| formula | symmetry | case | theory | median phonon mean free path for heat conduction [nm] | median vg of heat-carrying phonons [km/s] | median τ of heat-carrying phonons [ps] |
|---|---|---|---|---|---|---|
| HfTi2Ni4Sb4 | I-42m | at 600 K | r²SCAN | 43 | 2.7 | 13 |
| PbFCl-type LaOCl | - | at a temperature of 300 K | r²SCAN | 13 | 2.5 | 6.0 |
| Ca3NiMnO6 | R-3c | at a temperature of 300 K | r2SCAN+U | 21 | 3.9 | 4.8 |
| Ni5O8 | R-3m | at a temperature of 300 K | r2SCAN+U | 79 | 4.1 | 18 |